First-principles data

## interface between Zr3Bi and a-SiO2
r2SCAN with HSE06 band edges results
remark: a learned potential made the glass; doubtful
hole barrier: 5.147 eV

## interface between crystalline TaWN2 and a-ZrO2, with 7 interfacial O atoms per nm²
r2SCAN with HSE06 band edges results
remark: a learned potential made the glass; doubtful
hole barrier: 3.189 eV

## crystalline Nb3Ru on amorphous ZrO2 with 4.5 O/nm² between them
r2SCAN with HSE06 band edges results
remark: a learned potential made the glass; doubtful
hole barrier: 3.769 eV

## interface between Hf3Co and a-HfO2
r2SCAN with HSE06 band edges results
remark: a learned potential made the glass; doubtful
hole barrier: 4.365 eV